Pt$_5$SbTe$_3$Se (No. 160); DFT (r2SCAN); enthalpy of formation: -0.36 eV per atom
Cs2MnI6 (Fm-3m); r2SCAN+rVV10; enthalpy of formation: -1.09 eV per atom
Ga(NH2)F2 (Imm2); r2SCAN+rVV10; enthalpy of formation: -1.57 eV per atom
SrCsI$_3$ (No. 63); r2SCAN+rVV10; enthalpy of formation: -1.91 eV per atom
MgInAlTe4 (I-4); HSEsol; enthalpy of formation: -0.65 eV per atom
delafossite CuScO$_2$ (No. 166); DFT (PBEsol); enthalpy of formation: -2.43 eV per atom
CaO$_2$ (No. 62); hybrid DFT (HSE06); enthalpy of formation: -1.86 eV per atom; vs measured: CaO2 (I4/mmm): formation enthalpy = -157.5 kcal/mol, or -2.277 eV/atom
Ta$_2$BSe$_2$ (No. 194); r2SCAN+D4; enthalpy of formation: -0.63 eV per atom
W$_2$B$_2$O$_9$ (No. 35); DFT (r2SCAN); enthalpy of formation: -2.34 eV per atom
Mg$_2$B$_3$N$_3$Te$_2$ (No. 150); HSE06+D3; enthalpy of formation: -1.14 eV per atom
Ti$_2$Hf$_4$SbAs$_2$ (No. 119); DFT (r2SCAN); enthalpy of formation: -0.78 eV per atom
SnBa$_2$GeO$_6$ (No. 123), 1/1 superlattice; DFT (PBE); enthalpy of formation: -2.02 eV per atom
LaTlI$_4$ (No. 12); r2SCAN+rVV10; enthalpy of formation: -1.35 eV per atom
Pb$_3$YS$_4$ (No. 221); DFT (PBEsol); enthalpy of formation: -0.84 eV per atom
NiK$_2$F$_5$ (No. 14); r2SCAN+U; enthalpy of formation: -2.55 eV per atom
CoO (P63/mmc); r2SCAN+U; enthalpy of formation: -1.13 eV per atom; vs measured: CoO (cubic, Fm-3m): formation enthalpy = -239.3 kJ/mol, or -1.24 eV/atom (298 K)